{"formula": "cubic H6 K1 Rb2 Rh1", "sg": "Fm-3m", "xc": "r²SCAN", "volume of the conventional unit cell [Å³]": 625.2, "number of formula units Z": 4}
{"formula": "rhombohedral Al1 Ga1 Lu2 O6", "sg": "R3", "xc": "r²SCAN", "volume of the conventional unit cell (hexagonal axes) [Å³]": 318.0, "number of formula units Z": 3, "volume per atom [Å³]": 10.60}